Computed values

| crystal | space group | system | method | result |
|---|---|---|---|---|
| C10H10Fe2O6Se2Sn | P-1 | 119Sn Mössbauer spectrum | r2SCAN+rVV10 | isomer shift (IS) at the Sn site relative to CaSnO3 or SnO2 1.25 mm/s; quadrupolar splitting for Sn 0.83 mm/s; zz component of the Sn electric-field-gradient tensor in its principal axis system -9.48 ×10²¹ V/m²; quadrupole asymmetry parameter for tin 0.61 |
| In1 Na1 Se4 Sn1 | I-4, #82 | 119Sn Mössbauer spectrum | r2SCAN+rVV10 | isomer shift (IS) at the Sn site relative to CaSnO3 or SnO2 1.54 mm/s; quadrupolar splitting for Sn -0.75 mm/s; zz component of the Sn electric-field-gradient tensor in its principal axis system 9.04 ×10²¹ V/m²; quadrupole asymmetry parameter for tin 0.00 |
| Ag6 Sn1 Zn1 | Amm2, #38 | 119Sn Mössbauer spectrum | r²SCAN | isomer shift (IS) at the Sn site relative to CaSnO3 or SnO2 2.02 mm/s; quadrupolar splitting for Sn -0.05 mm/s; zz component of the Sn electric-field-gradient tensor in its principal axis system 0.50 ×10²¹ V/m²; quadrupole asymmetry parameter for tin 0.87 |
| Fe1 Hf3 Sn2 Zr3 | P-62m, #189 | 119Sn Mössbauer spectrum | r²SCAN | isomer shift (IS) at the Sn site relative to CaSnO3 or SnO2 1.69 mm/s; quadrupolar splitting for Sn -1.41 mm/s; zz component of the Sn electric-field-gradient tensor in its principal axis system 17.0 ×10²¹ V/m²; quadrupole asymmetry parameter for tin 0.00 |
| Ga5 Rh6 Sn1 | Cmmm, #65 | 119Sn Mössbauer spectrum | r²SCAN | isomer shift (IS) at the Sn site relative to CaSnO3 or SnO2 1.30 mm/s; quadrupolar splitting for Sn 0.57 mm/s; zz component of the Sn electric-field-gradient tensor in its principal axis system -6.89 ×10²¹ V/m²; quadrupole asymmetry parameter for tin 0.02 |
| MoInSn | Fddd | 119Sn Mössbauer spectrum | r²SCAN | isomer shift (IS) at the Sn site relative to CaSnO3 or SnO2 1.92 mm/s; quadrupolar splitting for Sn 2.21 mm/s; zz component of the Sn electric-field-gradient tensor in its principal axis system -24.9 ×10²¹ V/m²; quadrupole asymmetry parameter for tin 0.67 |
| Au3 Ba2 In4 Sn1 | P-4m2, #115 | 119Sn Mössbauer spectrum | r²SCAN | isomer shift (IS) at the Sn site relative to CaSnO3 or SnO2 2.28 mm/s; quadrupolar splitting for Sn 1.23 mm/s; zz component of the Sn electric-field-gradient tensor in its principal axis system -14.8 ×10²¹ V/m²; quadrupole asymmetry parameter for tin 0.00 |
| Cu1 La1 Sn1 | P63/mmc, #194 | 119Sn Mössbauer spectrum | r²SCAN | isomer shift (IS) at the Sn site relative to CaSnO3 or SnO2 1.71 mm/s; quadrupolar splitting for Sn 0.25 mm/s; zz component of the Sn electric-field-gradient tensor in its principal axis system -3.04 ×10²¹ V/m²; quadrupole asymmetry parameter for tin 0.00 |
| Hf3SnO8 | P2 | 119Sn Mössbauer spectrum | r²SCAN | isomer shift (IS) at the Sn site relative to CaSnO3 or SnO2 0.06 mm/s; quadrupolar splitting for Sn -0.31 mm/s; zz component of the Sn electric-field-gradient tensor in its principal axis system 3.62 ×10²¹ V/m²; quadrupole asymmetry parameter for tin 0.38 |
| Au2 Pd2 Sn1 | Imma, #74 | 119Sn Mössbauer spectrum | r²SCAN | isomer shift (IS) at the Sn site relative to CaSnO3 or SnO2 1.80 mm/s; quadrupolar splitting for Sn 0.72 mm/s; zz component of the Sn electric-field-gradient tensor in its principal axis system -8.25 ×10²¹ V/m²; quadrupole asymmetry parameter for tin 0.56 |
| SrSnO3 | C2/m | 119Sn Mössbauer spectrum | r²SCAN | isomer shift (IS) at the Sn site relative to CaSnO3 or SnO2 0.22 mm/s; quadrupolar splitting for Sn 0.96 mm/s; zz component of the Sn electric-field-gradient tensor in its principal axis system -11.3 ×10²¹ V/m²; quadrupole asymmetry parameter for tin 0.34 |
| Ag2 Pd1 Sn1 | F-43m, #216 | 119Sn Mössbauer spectrum | r²SCAN | isomer shift (IS) at the Sn site relative to CaSnO3 or SnO2 1.76 mm/s; quadrupolar splitting for Sn 0.00 mm/s |